| formula | space group | method | result |
|---|---|---|---|
| Zr<sub>3</sub>GeO<sub>8</sub> | No. 121 | DFT (r2SCAN) | hydrostatic piezoelectric coefficient 0.0 pC/N; largest piezoelectric shear coefficient 78.9 pC/N; largest coupling of a shear thickness vibration 42.8 % |
| Na<sub>5</sub>Li<sub>4</sub>Ta<sub>3</sub>S<sub>12</sub> | No. 121 | DFT (r2SCAN) | hydrostatic piezoelectric coefficient 0.0 pC/N; largest piezoelectric shear coefficient 66.8 pC/N; largest coupling of a shear thickness vibration 16.6 % |
| wurtzite beryllium oxide | No. 186 | DFT (r2SCAN) | hydrostatic piezoelectric coefficient 0.1 pC/N; least principal strain coefficient in a field along the polar axis -0.4 pC/N; largest piezoelectric shear coefficient 0.8 pC/N; largest coupling of a shear thickness vibration 0.2 % |
| Na<sub>3</sub>Dy<sub>2</sub>(BO<sub>3</sub>)<sub>3</sub> | No. 5 | DFT (r2SCAN) | hydrostatic piezoelectric coefficient 1.2 pC/N; least principal strain coefficient in a field along the polar axis -0.5 pC/N; largest piezoelectric shear coefficient 10.9 pC/N; largest coupling of a shear thickness vibration 4.5 % |
| Na3TbCl6 | R3 | DFT (r2SCAN) | hydrostatic piezoelectric coefficient 1.1 pC/N; least principal strain coefficient in a field along the polar axis -1.3 pC/N; largest piezoelectric shear coefficient 4.1 pC/N; largest coupling of a shear thickness vibration 0.3 % |
| K<sub>3</sub>Ta<sub>3</sub>O<sub>6</sub>(BO<sub>3</sub>)<sub>2</sub> | No. 189 | DFT (r2SCAN) | hydrostatic piezoelectric coefficient 0.0 pC/N; largest piezoelectric shear coefficient 3.5 pC/N; largest coupling of a shear thickness vibration 0.7 % |